Ag2GeHgS4 (I-42m, tetragonal)
functional: r2SCAN meta-GGA
isochoric heat capacity (50 K): 76.8 J/(mol K)
isochoric heat capacity (100 K): 123.2 J/(mol K)
isochoric heat capacity (200 K): 169.6 J/(mol K)
isochoric heat capacity (298 K): 184.0 J/(mol K)
isochoric heat capacity (600 K): 195.2 J/(mol K)
isochoric heat capacity (1000 K): 198.4 J/(mol K)

Fe2Rh4GaAl (P4/mmm)
functional: r2SCAN meta-GGA
energy above hull: 0.0 meV/atom
cohesive energy: 5.33 eV/atom
states at Fermi level: 0.91 per eV per atom
unenhanced Sommerfeld coefficient: 17.28 mJ/(mol K²)
density: 9.62 g/cm³

amorphous indium tin gallium oxide (Sn/(In+Sn+Ga) = 0.33, Ga/(In+Sn+Ga) = 0.09)
functional: r2SCAN+rVV10
remark: a learned potential made the glass
vibrational entropy at 300 K: 2.55 k_B per atom
zero-point energy: 64.1 meV/atom

Al4AsSb3 (P3m1)
functional: DFT (PBEsol)
lowest optical phonon at the zone centre (negative if imaginary): 39.57 cm⁻¹
mean linear thermal expansion coefficient at 300 K: 3.390 10⁻⁶/K
thermal expansion coefficient across the c axis at 300 K: 3.593 10⁻⁶/K
thermal expansion coefficient along the c axis at 300 K: 2.983 10⁻⁶/K
mean Grüneisen parameter at 300 K: 0.424
heat capacity at constant pressure at 300 K: 181.52 J/(mol K)

CaNi2Zn2 (I4/mmm)
functional: r2SCAN meta-GGA
energy above hull: 68 meV/atom
cohesive energy: 3.08 eV/atom
states at Fermi level: 0.39 per eV per atom
unenhanced Sommerfeld coefficient: 4.60 mJ/(mol K²)
density: 5.90 g/cm³

Cl6Cs2Cu2Tl (C2/m, monoclinic)
functional: r2SCAN+rVV10
energy above hull: 59 meV/atom
cohesive energy: 3.21 eV/atom
states at Fermi level: 0.60 per eV per atom
unenhanced Sommerfeld coefficient: 15.4 mJ/(mol K²)
density: 3.90 g/cm³
formation energy with spin-orbit coupling: -1.374 eV/atom

TaV3Al12 (P42/mnm)
functional: PBEsol, harmonic
ratio of the lowest phonon gap's upper edge to its lower (1 if there is no gap) by PBEsol: 1
zero-point energy by PBEsol: 50.0 meV per atom
vibrational entropy at 298 K by PBEsol: 346 J/(mol K)

Sr2CaGa2Ge2 (Immm)
functional: r2SCAN meta-GGA
energy above hull: 27 meV/atom
cohesive energy: 3.40 eV/atom
states at Fermi level: 0.27 per eV per atom
unenhanced Sommerfeld coefficient: 4.41 mJ/(mol K²)
density: 4.48 g/cm³